Simulation summary

C3 K1 N3 O4 [C2/m], p-type transport by HSE06 + SOC => S at carrier concentration 1e+18 cm⁻³ and T = 300 K 514 uV/K, S at carrier concentration 1e+19 cm⁻³ and T = 300 K 318 uV/K, S at carrier concentration 1e+20 cm⁻³ and T = 300 K 140 uV/K, S at carrier concentration 1e+21 cm⁻³ and T = 300 K 37 uV/K